Crystal, Space group, Theory, Remark, Magnetic moment per formula unit [μB]
Fe5In intermetallic, "Cmmm, orthorhombic", PBEsol, another spin order may be lower, 11.67
ScBe3O3F3, "R3, rhombohedral", r2SCAN, -, 0.00
Ca2AlTaO6, P21/c, r²SCANh, -, 0.00
WC-type VN, -, r2SCAN, -, 0.00